Simulation summary

rhombohedral Hf3Ru4In [R-3m] / r²SCAN (remark: metallic, and in good metals electrons carry most of the heat) / ratio of bulk to shear moduli (K/G) 2.10 / speed of sound (longitudinal) 5.05 km s⁻¹ / sound velocity vT (shear mode) 2.72 km s⁻¹ / average acoustic velocity 3.04 km s⁻¹ / Debye temperature TD 354 K / theoretical minimum κL 0.90 W/(m K)
trigonal CaCd2As2 [P-3m1] / r2SCAN+SOC (remark: The undoped crystal's own electrons and holes change the coefficient by 10 μV/K or more up to 10¹⁸ per cm³ at 900 K, and the second set's often at heavier doping and lower temperature too. Those values hang on the gap, and on giving electrons and holes the same relaxation time. r2SCAN usually makes a gap too narrow. HSE06 gives these bands a gap of 0.87 eV) / Seebeck tensor component Saa at 600 K without doping -464 μV/K / Seebeck tensor component Saa at 900 K without doping -337 μV/K / intrinsic Seebeck coefficient along the c axis at 600 K -29 μV/K / intrinsic Seebeck coefficient along the c axis at 900 K 136 μV/K
monoclinic ZrTeS4 [C2/m] / r2SCAN+rVV10 / exfoliation energy 17.1 meV/Å² / exfoliation energy E_exf 70 meV per atom / monolayer ionization energy 6.21 eV
Sr3Mg2Cu2As4 [P-3m1], Fe on Mg's site / r2SCAN with HSE06 band edges / number of unpaired spins in charge state 0 4 / number of unpaired spins in charge state -1 3
orthorhombic CaPdZn [Imma] / r²SCAN / density 6.22 g/cc / cohesive energy per atom 3.15 eV atom⁻¹ / D(EF) 0.535 per eV per atom
orthorhombic Nb6Si5 [Ibam] / r²SCAN / shear elastic modulus 116 GPa / Young's modulus 290 GPa
NaUO3 [Pnma] / r²SCAN / incompressibility 92 GPa
orthorhombic KEr4Ge4 [Pnma] / r²SCAN / mean atomic volume 23.8 Å³/atom
hexagonal La3CuGaSe7 [P6_3] / HSE / computed Eg 0.00 eV
orthorhombic TaWS4 [Pmmn], sheet, 1L / r2SCAN+D3(BJ)+SOC / energy of cleavage 0.47 J/m^2
orthorhombic palladium diselenide [Pbca], electrons / r2SCAN+SOC (remark: The undoped crystal's own electrons and holes change the coefficient by 10 μV/K or more up to 10²⁰ per cm³ at 300 K, up to 10²⁰ at 600 K and up to 10²⁰ at 900 K, and the second set's often at heavier doping and lower temperature too. Those values hang on the overlap, and on giving electrons and holes the same relaxation time. r2SCAN can close a real gap. HSE06 gives these bands a gap of 0.57 eV) / Seebeck coefficient (1e+18 cm⁻³ doping, 900 K) -26 μV/K / Seebeck coefficient (1e+19 cm⁻³ doping, 900 K) -31 μV/K / Seebeck coefficient (1e+20 cm⁻³ doping, 900 K) -74 μV/K / Seebeck coefficient (1e+21 cm⁻³ doping, 900 K) -114 μV/K
hexagonal YCo3Ga2 [P6/mmm] / r²SCAN / gallium electric field gradient (Vzz) -9.73 ×10²¹ V/m² / ηQ(Ga) 0.81 / abs(CQ) for Ga 40.2 MHz / highest zero-field quadrupole resonance frequency of the Ga nuclei 22.2 MHz
ZrSiO4(110) covered by Ag2F(10-10) / r2SCAN+rVV10 / shortest interatomic distance across the interface 2.05 angstrom / interface dipole Δ -0.87 eV
monoclinic CaYAgS3 [P2_1/m] / GGA-PBEsol (remark: without LO-TO splitting) / ω_max(Γ) 299 1/cm
tetragonal Ti4NiBi2 [I4/mcm] / GGA-PBEsol / computed Eg 0.00 eV
LiAu2ZnAl [P3m1] / GGA-PBEsol / room-temperature resistivity 9.8 micro-ohm cm